r²SCAN+rVV10 run on zircon-type TbCrO₄ finished: cell volume V = 316.1 Å³, number of atoms in the cell = 24
HSE06 run on Cs2ZnF5 in P4/mmm finished: cell volume V = 175.3 Å³, number of atoms in the cell = 8, volume per atom = 21.91 Å³
PBEsol run on Ti3CdN in Pm-3m finished: cell volume V = 70.70 Å³, number of formula units Z = 1
LDA run on Ag₂TlBSe₄ in No. 82 finished: cell volume V = 365.8 Å³, number of atoms in the cell = 16, volume per atom = 22.86 Å³
r²SCAN+rVV10 run on RbCu₂SbBr₆ in No. 148 finished: cell volume V (hexagonal axes) = 1024 Å³, number of formula units Z = 3, volume per atom = 34.15 Å³
EAM (force field) run on B2 TiAl in Pm-3m finished: cell volume V = 35.90 Å³, number of formula units Z = 1
r²SCAN run on LuBiO4 in C2/c finished: cell volume V (Z = 4) = 305.2 Å³
PBE+U run on Zn₂Co₃NiO₈ in No. 166 finished: cell volume V (hexagonal axes) = 412.9 Å³, number of formula units Z = 3
rev-vdW-DF2 run on Pb₂SnSe₂Te in No. 164 finished: cell volume V (6 atoms) = 189.6 Å³, volume per atom = 31.60 Å³
r²SCAN run on Ta₂MoCN₂ in No. 6 finished: cell volume V (6 atoms) = 68.17 Å³
r²SCAN run on Nb₄NiGa in No. 124 finished: cell volume V (12 atoms) = 196.3 Å³
SevenNet-l3i5 (machine-learned potential) run on Sr₂Ag₂TiSe₅ in No. 12 finished: cell volume V = 499.2 Å³, number of atoms in the cell = 20
HSE06 run on Cs₂FeF₆ in No. 139 finished: cell volume V (18 atoms) = 378.0 Å³, volume per atom = 21.00 Å³
PBEsol run on BeCdSn2As4 in C2 finished: cell volume V = 397.1 Å³, number of atoms in the cell = 16, volume per atom = 24.82 Å³
PET-OMat-S (machine-learned potential) run on wurtzite ZnO in P63mc finished: cell volume V (Z = 2) = 49.64 Å³, volume per atom = 12.41 Å³
PBEsol run on BeK₂SiTeSe₃ in No. 1 finished: cell volume V (Z = 1) = 217.5 Å³
SevenNet-0 (machine-learned potential) run on TiNbCo₁₀ in No. 12 finished: cell volume V = 276.1 Å³, number of formula units Z = 2
SevenNet-l3i5 (machine-learned potential) run on TiPt in R-3m finished: cell volume V (hexagonal axes, 6 atoms) = 93.79 Å³, volume per atom = 15.63 Å³
mBEEF run on NbIr₃ in No. 194 finished: cell volume V (8 atoms) = 114.3 Å³
r²SCAN run on Ba₃FeSb₂O₆ in No. 164 (remark: not the ground state) finished: cell volume V = 204.9 Å³, number of atoms in the cell = 12
GFN1-xTB (tight binding) run on Ir₈Cu in No. 139 finished: cell volume V = 275.1 Å³, number of formula units Z = 2
r²SCAN run on CaBe₂P₂ in No. 164 finished: cell volume V (5 atoms) = 80.10 Å³
r²SCAN run on Mo9Si in P4/n finished: cell volume V = 305.6 Å³, number of formula units Z = 2, volume per atom = 15.28 Å³
r²SCAN run on HfS in P63/mmc finished: cell volume V (4 atoms) = 69.52 Å³